Computed values

We ran r2SCAN meta-GGA on Mg4Pt5V in P4/mmm, no. 123 and found that its PDOS(E_F) of vanadium 3d orbitals per eV per atom of V is 1.16 and its PDOS(E_F) of platinum 5d orbitals per eV per atom of Pt is 0.18. When BaCl2O6 in Fdd2, no. 43 is calculated with r2SCAN meta-GGA, the Ba phonon band center is 93 cm-1, the Cl phonon band center is 483 cm-1 and the O phonon band center is 413 cm-1. We ran revTPSS on NaAlS2 in I-4m2 and found that its average electron effective mass is 0.27 m_e. We ran HSE06 hybrid DFT on a vacancy–H defect pair (v_{O}–H_{i}) in rutile (O2Ti) (remark: sensitive to the host's soft mode; the atom fills the vacancy) and found that its ε(+/0) − E_v is 3.18 eV and its E_c − ε(+/0) is 0.20 eV. We ran DFT-LDA on In substituting for Au in L12 AuCu3 in Pm-3m (1 in 8) (remark: doubtful: it includes the strain energy of another functional's geometry) and found that its substitutional energy is 0.41 eV. When S5SeW2Zr in Cm, no. 8 (+2.25% biaxial strain in the (001) plane, other dimensions held) is calculated with DFT (PBEsol), the calculated E_gap is 0.00 eV. We ran r2SCAN+rVV10 on In3S2Te2 in C2/m, no. 12 and found that its E_form is -0.52 eV/atom. When CoIrNb2Sn2 in Pm, no. 6 is calculated with r2SCAN meta-GGA, the E_form is -0.46 eV/atom. We ran r2SCAN meta-GGA on a B3V(40-1) slab in C2/m, no. 12 and found that its surface energy is 3.11 J/m^2. We ran r2SCAN meta-GGA on BaNiO2 in Cmcm, no. 63 and found that its Fröhlich polaron binding energy E_p (hole) is 150 meV and its large-polaron binding energy for electrons is 122 meV. We ran r2SCAN meta-GGA on As3NaSi2Sn in P6_3, no. 173 and found that its shear modulus is 26 GPa and its Young modulus is 66 GPa. When double perovskite IrNaNd2O6 is calculated with r2SCAN meta-GGA, the main component V_zz of the EFG tensor at Na is 1.04 ×10²¹ V/m², the Na quadrupolar asymmetry parameter η_Q is 0.48, the Na quadrupolar coupling magnitude is 2.62 MHz and the highest Na NQR frequency is 1.36 MHz. When GeO4Zr in P4/nbm, no. 125 (+2% biaxial strain in the (001) plane) is calculated with HSE06 hybrid DFT, the out-of-plane strain ε_⊥ for the (001) orientation is -1.187 %. We ran DD-RSH-CAM on N incorporated on the S sublattice (NS) in AgLa3S7Si in P6_3, no. 173 (site 6c at 0.12 0.59 0.77) and found that its ε(+/−) − E_v is 1.21 eV and its E_c − ε(+/−) is 1.88 eV. When BaBi2LaS6 in P2_1/c, no. 14 is calculated with r2SCAN+rVV10, the Ba 5p orbital occupancy per atom is 6.0, the DOS-weighted average of E − E_VBM over occupied Ba 5p states is -12.95 eV, the La 5d orbital occupancy per atom is 1.7, the La 4f orbital occupancy per atom is 0.2, the DOS-weighted average of E − E_VBM over occupied La 4f states is -2.05 eV and the Bi 6s orbital occupancy per atom is 1.9. We ran r2SCAN meta-GGA on BiCdIO2 in Cmcm, no. 63 and found that its ρ_calc is 7.50 g/cm^3, its formation energy ΔE_cp relative to the most competing phases is 53 meV atom⁻¹ and its cohesive energy E_c is 3.18 eV/atom.